Calculated properties

Formula	Space group	Theory	Remark	Result
rhombohedral KNiP3O9	R3	r²SCAN+U	-	total spin moment 2.00 μB/formula unit
CsRbAg2PdTe3	Cmce	r²SCAN+rVV10	-	net moment 0.00 μB/formula unit
tetragonal Au2MnF6 (gold manganese fluoride)	P4_2/mnm	r²SCAN	another spin order may be lower	net magnetic moment 3.00 μB per formula unit
tetragonal intermetallic Li5MgIn2	P4_2/mcm	r²SCAN	-	M_tot per f.u. 0.00 Bohr magnetons
monoclinic TaCo4Ge4 (tantalum cobalt germanide)	P2_1	r²SCAN	-	net magnetic moment 0.00 μB per formula unit
Lu3Au3Bi4	I-43d	r²SCAN	-	total magnetic moment per formula unit 0.00 μB
monoclinic Ga2GeO5	P2_1/c	r²SCAN+rVV10	-	total spin moment per formula unit 0.00 μB
tetragonal intermetallic CrFe2Ni9	P4/mmm	GGA-PBEsol	-	net magnetic moment 11.55 μB per formula unit
Co2NiPt3	P3m1	GGA-PBEsol	another spin order may be lower	net magnetic moment 5.38 μB per formula unit
tetragonal La2CuVO6 (lanthanum copper vanadium oxide)	P4/mmm	MS2	another spin order may be lower	magnetic moment 1.53 μB per formula unit
tetragonal ScGeS	P4/nmm	r²SCAN	-	net magnetic moment 0.00 μB/formula unit
tetragonal chromium nitride (CrN)	I4/mmm	optB86b-vdW	-	total magnetic moment 0.00 μB per formula unit